Computed values

compound & symmetry & system & method & remark & result & measured \\
\hline
Sc3Mg2Zr & P4/mmm & - & r²SCAN & - & energy above hull (E$_{hull}$) 10 meV/atom; cohesive energy (E$_{coh}$) 3.56 eV/atom; DOS(E$_{F}$) 0.82 per eV per atom; γ$_{band}$ 11.58 mJ/(mol K²); ρ$_{calc}$ 3.21 g/cc & - \\
HoScS$_{3}$ & Pnma, No. 62 & - & r²SCAN & - & C$_{V}$ at 50 K 28.0 J/(mol K); C$_{V}$ at 100 K 66.0 J/(mol K); C$_{V}$ at 200 K 102.0 J/(mol K); C$_{V}$ at 298 K 113.5 J/(mol K); C$_{V}$ at 600 K 121.5 J/(mol K); C$_{V}$ at 1000 K 123.5 J/(mol K) & - \\
La$_{2}$NbRh$_{3}$As$_{4}$ & P$\bar{4}$m2, No. 115 & - & r²SCAN & - & energy above hull (E$_{hull}$) 89 meV/atom; cohesive energy (E$_{coh}$) 5.23 eV/atom; DOS(E$_{F}$) 0.31 per eV per atom; γ$_{band}$ 7.4 mJ/(mol K²); ρ$_{calc}$ 8.41 g/cc & - \\
BaAgZn & P6$_{3}$/mmc, No. 194 & - & r²SCAN & - & energy above hull (E$_{hull}$) 19 meV/atom; cohesive energy (E$_{coh}$) 2.38 eV/atom; DOS(E$_{F}$) 0.70 per eV per atom; γ$_{band}$ 4.95 mJ/(mol K²); ρ$_{calc}$ 5.95 g/cc & - \\
D022 VPt$_{3}$ & - & -3% strain applied along the [001] axis & PBEsol+DMFT & - & γ 14.516 mJ/(mol K²) & - \\
CaCoSn$_{3}$ & I4mm, No. 107 & - & r²SCAN & - & energy above hull (E$_{hull}$) 94 meV/atom; cohesive energy (E$_{coh}$) 3.55 eV/atom; DOS(E$_{F}$) 0.44 per eV per atom; γ$_{band}$ 5.15 mJ/(mol K²); ρ$_{calc}$ 6.46 g/cc; ΔH$_{f}$ (incl. SOC) -0.234 eV/atom & - \\
Pd$_{4}$B & C2/c, No. 15 & - & r²SCAN & - & energy above hull (E$_{hull}$) 0.0 meV/atom; cohesive energy (E$_{coh}$) 4.76 eV/atom; DOS(E$_{F}$) 0.28 per eV per atom; γ$_{band}$ 3.30 mJ/(mol K²); ρ$_{calc}$ 10.66 g/cc & - \\
Mg$_{2}$In$_{2}$Bi & P4/mbm, No. 127 & - & r²SCAN+rVV10 & - & energy above hull (E$_{hull}$) 144 meV/atom; cohesive energy (E$_{coh}$) 2.34 eV/atom; DOS(E$_{F}$) 0.37 per eV per atom; γ$_{band}$ 4.35 mJ/(mol K²); ρ$_{calc}$ 6.51 g/cc; ΔH$_{f}$ (incl. SOC) -0.046 eV/atom & - \\
Ti6Ni5Pd & C2/m & - & r²SCAN & - & energy above hull (E$_{hull}$) 50 meV/atom; cohesive energy (E$_{coh}$) 5.00 eV/atom; DOS(E$_{F}$) 0.71 per eV per atom; γ$_{band}$ 20.2 mJ/(mol K²); ρ$_{calc}$ 6.92 g/cc & - \\
Sr$_{3}$Si$_{5}$ & P$\bar{6}$2m, No. 189 & - & r²SCAN & - & energy above hull (E$_{hull}$) 12 meV/atom; cohesive energy (E$_{coh}$) 4.03 eV/atom; DOS(E$_{F}$) 0.35 per eV per atom; γ$_{band}$ 6.48 mJ/(mol K²); ρ$_{calc}$ 3.29 g/cc & - \\
CoTeO & P4/nmm, No. 129 & - & PBEsol+DMFT & - & γ 11.724 mJ/(mol K²) & - \\
TaMoSi$_{2}$C$_{4}$ & P3m1, No. 156 & ordered P3m1 structure with 40% unlike-atom pairs & PBEsol+DMFT & - & γ 9.040 mJ/(mol K²) & - \\
WMoPt2 & Cmmm & - & PBEsol+DMFT & - & γ 8.488 mJ/(mol K²) & - \\
Mg2MnWO6 & R3 & - & r²SCAN+U & - & C$_{V}$ at 50 K 20 J/(mol K); C$_{V}$ at 100 K 66 J/(mol K); C$_{V}$ at 200 K 145 J/(mol K); C$_{V}$ at 298 K 187 J/(mol K); C$_{V}$ at 600 K 230 J/(mol K); C$_{V}$ at 1000 K 242 J/(mol K) & - \\
YNiSiN & P4/nmm, No. 129 & - & r²SCAN & - & energy above hull (E$_{hull}$) 21 meV/atom; cohesive energy (E$_{coh}$) 5.80 eV/atom; DOS(E$_{F}$) 0.40 per eV per atom; γ$_{band}$ 3.72 mJ/(mol K²); ρ$_{calc}$ 5.82 g/cc & - \\
CoPtNi$_{3}$ & R3m, No. 160 & (11$\bar{2}$0) face, film 5.1 angstroms in thickness & PBEsol+DMFT & - & γ 142.80 mJ/(mol K²) & - \\
CsCl-type cobalt monosilicide (CoSi) & - & [001], [110] shear strain component = +2.25% & PBEsol+DMFT & - & γ 6.634 mJ/(mol K²) & unstrained CoSi (B20, P213): Sommerfeld coefficient 1.1 mJ/(mol K²) \\
Sc3Rh2Al & P4/mmm & (110) surface, 4.6 Å film & PBEsol+DMFT & - & γ 8.436 mJ/(mol K²) & - \\
HoZn3 & Pnma & - & r²SCAN & - & energy above hull (E$_{hull}$) 0.0 meV/atom; DOS(E$_{F}$) 0.41 per eV per atom; γ$_{band}$ 3.84 mJ/(mol K²); ρ$_{calc}$ 8.47 g/cc & - \\
AgNi$_{2}$Se$_{3}$ & P$\bar{3}$m1, No. 164 & - & r²SCAN & - & energy above hull (E$_{hull}$) 27 meV/atom; cohesive energy (E$_{coh}$) 3.57 eV/atom; DOS(E$_{F}$) 0.09 per eV per atom; γ$_{band}$ 1.32 mJ/(mol K²); ρ$_{calc}$ 6.96 g/cc & - \\
HfFe$_{6}$Sn$_{6}$ & P6/mmm, No. 191 & - & PBEsol+DMFT & not the ground state & γ 334.4 mJ/(mol K²) & - \\
aluminum titanate (Al2TiO5) & P$\bar{1}$, No. 2 & - & a learned potential, harmonic, on a structure that the potential relaxed and DFT didn't & - & first phononic band gap edge ratio from a machine-learned interatomic potential (upper/lower, 1 when there is no gap) 1; vibrational zero-point energy calculated with a machine learning force field 87.0 meV/atom; harmonic lattice entropy at 298 K from ML force field phonons 102.4 J/(mol K) & Al2TiO5 (Cmcm): standard entropy 109.7 J/(mol K) (298 K) \\
Hf$_{2}$Pt & I4/mmm, No. 139 & - & r²SCAN & - & energy above hull (E$_{hull}$) 44 meV/atom; cohesive energy (E$_{coh}$) 6.94 eV/atom; DOS(E$_{F}$) 0.47 per eV per atom; γ$_{band}$ 3.30 mJ/(mol K²); ρ$_{calc}$ 15.89 g/cc; ΔH$_{f}$ (incl. SOC) -0.792 eV/atom & - \\
cobalt(II) tetrachloroaluminate (CoAl2Cl8) & C2/c, No. 15 & - & r²SCAN+U+rVV10 & - & vibrational entropy at 50 K 50 J/(mol K); vibrational entropy at 100 K 133 J/(mol K); vibrational entropy at 200 K 264 J/(mol K); vibrational entropy at 298 K 358 J/(mol K); vibrational entropy at 600 K 537 J/(mol K); vibrational entropy at 1000 K 674 J/(mol K) & - \\